NaZnSb (P4/nmm, No. 129) by DFT-PBEsol → volume of the conventional unit cell (6 atoms) 141.8 Å³
WZnAl2 (I-4m2) by optB88-vdW → cell volume (Z = 2) 119.3 Å³
Zn2HgPI3 (Pm, No. 6) by DFT (LDA) → volume of the conventional unit cell 215.8 Å³, number of formula units Z 1
VFe2Co (P4/mmm) by DFT-PBEsol (remark: doubtful) → cell volume V 44.58 Å³, number of formula units Z 1
SiSn (P63mc) by MS1 → volume of the unit cell (8 atoms) 218.9 Å³
Ac3Ge2C12 (P-3m1, No. 164) by r²SCAN+D4 → cell volume V (17 atoms) 261.6 Å³
ScTi4N5 (C2/m, No. 12) by DFT (r2SCAN) → volume of the unit cell 196.0 Å³, number of atoms in the cell 20, volume per atom 9.800 Å³
BaYMnH6 (F-43m, No. 216) by HSEsol → unit cell volume 385.6 Å³, number of formula units Z 4
Ba3V2Se3S4 (P63, No. 173) by r²SCAN+rVV10 → conventional cell volume 651.8 Å³, number of formula units Z 2, volume per atom 27.16 Å³
La2Au (Immm, No. 71) by DFT (r2SCAN) → cell volume 195.6 Å³, number of formula units Z 2
LuAg8Mg16Ga7Te32 (I-42m, No. 121) by HSEsol → unit cell volume 4061 Å³, number of formula units Z 2
PtIn (P63/mmc, No. 194) by DFT (r2SCAN) → unit cell volume (4 atoms) 81.39 Å³
CsKTlTaSe4 (I222, No. 23) by DFT-PBEsol → volume of the conventional unit cell 534.7 Å³, number of formula units Z 2
Li3Bi (P63/mmc, No. 194) by DFT-PBEsol → unit cell volume (8 atoms) 167.6 Å³
Ti2PtAl3 (P63/mmc, No. 194) by BEEF-vdW (remark: doubtful) → volume of the conventional unit cell (Z = 2) 190.4 Å³
CuAgZn2 (Fm-3m, No. 225) by DFT (r2SCAN) → volume of the conventional unit cell 224.6 Å³, number of formula units Z 4
Hf2TiO6 (P42/mnm, No. 136) by hybrid DFT (HSE06) → volume of the unit cell 212.0 Å³, number of formula units Z 2, volume per atom 11.78 Å³
InLaNb2O7 (I-4m2, No. 119) by DFT (r2SCAN) → unit cell volume 353.9 Å³, number of atoms in the cell 22, volume per atom 16.09 Å³
LaSeF (P63/mmc, No. 194) by DFT (r2SCAN) → unit cell volume (6 atoms) 127.2 Å³, volume per atom 21.20 Å³
Fe(OH)2Cl (C2/m, No. 12) by r²SCAN+rVV10 → conventional cell volume 287.0 Å³, number of atoms in the cell 24
Ba2CaCdC4O12 (Pm, No. 6) by SevenNet-l3i5+D3(BJ) (machine-learned potential) → volume of the unit cell 268.7 Å³, number of formula units Z 1
ThRhGe3 (I4mm, No. 107) by DFT (r2SCAN) → unit cell volume (10 atoms) 194.1 Å³, volume per atom 19.41 Å³
1T-TiSe2 by PBE+D3(BJ) → cell volume V 61.48 Å³, number of atoms in the cell 3
TiNiAg (I4mm, No. 107) by MACE-MPA-0 (machine-learned potential) → volume of the conventional unit cell (6 atoms) 90.16 Å³